Calculated properties

Calculations on SnIn2Rh2 in P-3m1 (-1.5% biaxial strain in the (0001) plane) with optB86b-vdW yield a DOS within ~0.2 eV of EF of 0.432 states/eV per atom, an energy relative to the unstrained structure of 6.268 meV/atom and a ⟨σ∥⟩ (tension positive) of -3.386 GPa.
Calculations on SrZrSi2O7 in P21/c (at 300 K) with r²SCAN yield a κL along a in a single 100 nm grain of 2.7 W/(m K), a b-axis lattice thermal conductivity of a single 100 nm grain of 2.0 W/(m K) and a c-axis κph within one 100 nm crystallite of 2.4 W/(m K).
Calculations on PdNiSe3 in P21/m with r²SCAN yield an interband imaginary permittivity ε″ at 0.5 eV of 17, an interband imaginary permittivity ε″ at 0.75 eV of 22, an interband imaginary permittivity ε″ at 1 eV of 40, an interband imaginary permittivity ε″ at 1.25 eV of 29, an interband imaginary permittivity ε″ at 1.5 eV of 18 and an interband imaginary permittivity ε″ at 2 eV of 18.
With r2SCAN+rVV10, we obtain for VNb2S4 in Pmmn a calculated density of 5.07 g/cm³, an E_hull (compound itself excluded from the hull) of 26 meV/atom, a cohesive energy per atom of 5.77 eV atom⁻¹ and a N(EF) of 0.27 per eV per atom.
With r2SCAN+rVV10, we obtain for Y4Bi2AsP in P2/m an avg. Bader vol. (Y) of 16.3 Å^3, an avg. Bader vol. (Bi) of 41.7 Å^3, an avg. Bader vol. (As) of 34.7 Å^3 and an avg. Bader vol. (P) of 33.3 Å^3.
Calculations on GaPtS in P21 with r²SCAN yield an energy separation between the two highest valence bands of 0.45 eV.
Calculations on p-type conduction in silver zinc phosphate in P21/c with r2SCAN + SOC (remark: The holes are so heavy that they may hop rather than move in bands, which the calculation assumes) yield a maximum power factor divided by relaxation time at 300 K of 11 ×10¹⁰ W/(m K² s), a maximum power factor divided by relaxation time at 600 K of 13 ×10¹⁰ W/(m K² s) and a maximum power factor divided by relaxation time at 900 K of 13 ×10¹⁰ W/(m K² s).
With r2SCAN + SOC, we obtain for electron transport in GaIn2BiS6 in P21/m a maximum power factor divided by relaxation time at 300 K of 5.7 ×10¹⁰ W/(m K² s), a maximum power factor divided by relaxation time at 600 K of 12 ×10¹⁰ W/(m K² s) and a maximum power factor divided by relaxation time at 900 K of 18 ×10¹⁰ W/(m K² s).
With r2SCAN + SOC, we obtain for PdLaP in P63/mmc (remark: The undoped crystal's own electrons and holes change the coefficient by 10 μV/K or more up to 10²⁰ per cm³ at 300 K, up to 10²¹ at 600 K and up to 10²¹ at 900 K, and the second set's often at heavier doping and lower temperature too. Those values, of which some even have their sign reversed, hang on the overlap, and on giving electrons and holes the same relaxation time. r2SCAN can close a real gap. HSE06 gives these bands no gap) a S (undoped, τ ∝ 1/DOS, 300 K) of 26 μV/K, a S (undoped, τ ∝ 1/DOS, 600 K) of 50 μV/K and a S (undoped, τ ∝ 1/DOS, 900 K) of 60 μV/K.
Calculations on CoTi3Sn2P6O24 in P1 with r2SCAN+U shifted to the HSE06 gap yield an index of refraction at 589 nm along a principal axis tilted 17° from b of 1.93, a principal refractive index at 589 nm (47° from a) of 1.94 and a refractive index at 589 nm normal to the ab plane of 1.97.
With Boltzmann equation in the hybrid HSE06, we obtain for CdBaAsF in P4/nmm a HSE06 coherence fraction κC/(κP + κC) at 300 K of 3.46 %, a ratio of κL along the most conductive direction to that along the least conductive at 300 K (Boltzmann transport, HSE06) of 1.64, a LTC in the most thermally resistive direction at 300 K from the phonon Boltzmann equation at the HSE06 level of 1.99 W/(m K), an average frequency-normalised phonon broadening at 300 K at the HSE06 level of 2.9 % and an average lattice thermal conductivity at 300 K from the Boltzmann transport equation (HSE06) of 2.83 W/(m K).
Calculations on SnZrTe4 in I-4 with LMBJ yield a conduction-band effective mass of 0.69 m_e.
With r²SCAN, we obtain for Pt2IrNi2 in R-3m an average Bader charge of Ni of 0.33 e, an average Bader charge of Ir of -0.28 e and an average Bader charge of Pt of -0.19 e.
Calculations on AgIrCaBaN in Imma with r2SCAN-L yield a formation energy of -0.54 eV atom⁻¹.
Calculations on Sc2CuIn in P4/mmm with r²SCAN yield a L* (CIELAB colour) of 75, a CIE 1976 a* coordinate of 1, a b* of 4 and a CIELAB chroma C* of 4.
With r2SCAN+U+rVV10, we obtain for MnPb2O3 in Pmmn a formation energy of -1.41 eV atom⁻¹.
Calculations on calcium metavanadate in C2/m with r²SCAN yield a shear modulus μ of 29 GPa and a Young's modulus of 68 GPa.
With r²SCAN, we obtain for Au6TiSc5 in Immm a maximum ρλ over the transport axes of 14.4 ×10⁻¹⁶ Ω m² and a spin polarization of the current of -29 %.
With r²SCAN, we obtain for SrGeP2 in I-42d a nearest-neighbour bond length d(Ge–P) of 2.32 angstrom and a nearest-neighbour bond length d(Sr–P) of 3.07 angstrom.
With r2SCAN, with independent particles, we obtain for NbTlB2O6 in Pna21 (gap: own) a max. principal optical refractive index extrapolated to zero photon energy of 2.02 and an E0 (Wemple-DiDomenico model) of 7.2 eV.
With HSE, we obtain for Ga2In2ZnO7 in P63mc a theoretical lowest direct bandgap of 3.01 eV and a theoretical band-gap energy (incl. SOC) of 3.00 eV. In experiments on Ga2In2ZnO7 (amorphous), the band gap is 3.3 eV (film, nominal composition from sputtering target).
With GGA-PBEsol, we obtain for Mg2Sb2S4BrCl in Cm a conduction-band effective mass of 0.40 m_e.
Calculations on Ta2LaSrO3N3 in P1 with r2SCAN + SOC yield an undoped Seebeck coefficient along the best-conducting direction at 900 K of -372 μV/K, an intrinsic Seebeck coefficient along the second most conductive axis at 900 K of -868 μV/K and a S (undoped, third-best conducting axis, 900 K) of 640 μV/K.
Calculations on La on Ba's site in Ba2LaSbO6 in R-3 with r2SCAN with HSE06 band edges (remark: further charges may be stable) yield an ε(-/+) − Ev of 4.38 eV and an Ec − ε(-/+) of 1.48 eV.
Calculations on Pt6Ba2BP in R-3m with r²SCAN yield an interband imaginary permittivity ε″ at 3 eV of 13 and an interband imaginary permittivity ε″ at 5 eV of 6.0.
Calculations on the junction between In0.5625Al0.25Ga0.1875As and In0.375Ga0.625As0.8125Sb0.1875, coherently strained to (001)-oriented InP with HSE06 + SOC yield a conduction band step from In0.5625Al0.25Ga0.1875As to In0.375Ga0.625As0.8125Sb0.1875 of -0.143 eV, a valence band step from In0.375Ga0.625As0.8125Sb0.1875 to In0.5625Al0.25Ga0.1875As of -0.333 eV, a theoretical bandgap of In0.5625Al0.25Ga0.1875As of 0.981 eV and a theoretical bandgap of In0.375Ga0.625As0.8125Sb0.1875 of 0.505 eV.
Calculations on Pt3SnS8 in C2/m (-2.4% biaxial strain in the (100) plane) with r2SCAN+rVV10 yield an a-axis length of 23.26 angstrom, a b-axis lattice constant of 3.492 angstrom, a length of lattice vector c of 6.040 angstrom, a calculated density of 6.726 g/cm³, a mean nearest-neighbour (NN) spacing of 2.391 angstrom and a shortest center-to-vertex distance in the Pt coordination polyhedron of 2.374 angstrom.
Calculations on In2PdLa3Mg3 in P-62m with BEEF-vdW (remark: doubtful: it includes the strain energy of another functional's geometry) yield a formation energy of -0.47 eV atom⁻¹.
Calculations on VNiIr6 in Fmmm with r²SCAN yield a number of electrons in occupied 3d states per V atom of 3.8, a centroid of the occupied V 3d PDOS (EF = 0) of -2.42 eV, a number of electrons in occupied 3d states per Ni atom of 8.8, a centroid of the occupied Ni 3d PDOS (EF = 0) of -2.10 eV, a number of electrons in occupied 5d states per Ir atom of 7.9 and a centroid of the occupied Ir 5d PDOS (EF = 0) of -3.87 eV.
With HSE, we obtain for Na2KRbTe2 in P4mm a theoretical lowest direct bandgap of 2.83 eV, a theoretical band-gap energy (incl. SOC) of 2.57 eV and a theoretical spin-orbit-corrected direct band-gap energy of 2.58 eV.
With r2SCAN+rVV10, we obtain for NdK2P2S7 in P21/c (remark: 4f levels left out) an E_above_hull of 0.0 meV/atom and a calculated density of 2.81 g/cm³.
Calculations on Ga25K9As20 in P-43m with r2SCAN+rVV10 yield a shear modulus μ of 34 GPa and a Young's modulus of 84 GPa.